## wolframite-type WMgO4
HSE06 hybrid DFT results
high-frequency dielectric constant ε_∞: 3.89

## monoclinic C6H5IO [P21/c, no. 14]
r2SCAN+rVV10 results
electron band mass: 1.20 m₀

## (110) orthorhombic GaY surface [Cmcm, no. 63], Y-terminated, with Ga beneath
r2SCAN meta-GGA results
isotropic surface stress f (tensile positive): -0.1 N/m

## tetragonal Cu4ZrSc3 [P4/mmm, no. 123]
r2SCAN meta-GGA results
interband ε_2 at 0.5 eV: 86
interband ε_2 at 0.75 eV: 53
interband ε_2 at 1 eV: 21
interband ε_2 at 1.25 eV: 12
interband ε_2 at 1.5 eV: 9.9
interband ε_2 at 2 eV: 8.9

## N_Ge at the NiGe(101)/Ge(111) interface, 1.79×10¹⁴ cm⁻²
HSE06 hybrid DFT results
remark: another sort of site lies lower; a coarse k-mesh; an idealized interface; the same calculation in r2SCAN failed its lab check
change in n-type Schottky barrier height (doped − undoped): 0.15 eV

## triclinic IrBiAc2O8 [P-1, no. 2], evaluated at temperature T = 300 K
r2SCAN meta-GGA results
cutoff frequency for 50% of the phonon heat transport in 100 nm grains: 59 1/cm
cutoff frequency for 90% of the phonon heat transport in 100 nm grains: 195 1/cm

## CuAsTe [Pbcn]
r2SCAN meta-GGA results
formation energy per atom: -0.1 eV atom⁻¹

## monoclinic WSnO5 [C2, no. 5], uniaxial [010] strain of +3%, laterally clamped
evGW@r2SCAN results
calculated bandgap energy: 4.7 eV

## tetragonal Ni2ZrGe2 [P4/nmm, no. 129]
r2SCAN meta-GGA results
average QTAIM charge of Zr: 1.67 e
average QTAIM charge of Ni: -0.54 e
average QTAIM charge of Ge: -0.30 e

## hexagonal Al4MgSr [P6/mmm, no. 191], under uniaxial strain of +1% in the [11-20] direction
PET-MAD-S 1.6 (machine-learned potential) results
strain energy: 0.493 meV atom⁻¹
tension-positive uniaxial stress: 0.711 GPa

## orthorhombic ZnSiAsP [I212121, no. 24]
r2SCAN with spin–orbit coupling results
split-off energy Δ_so: 0.18 eV
valence-band spin-splitting energy: 6 meV
spin-splitting parameter α of the valence band: 0.25 eV Å
spin splitting Δ_CB: 2 meV

## tetragonal CuIr4Y2P3 [P-4m2, no. 115]
r2SCAN meta-GGA results
average QTAIM charge of Y: 1.82 e
average QTAIM charge of Ir: -0.77 e
average QTAIM charge of Cu: 0.12 e
average QTAIM charge of P: -0.23 e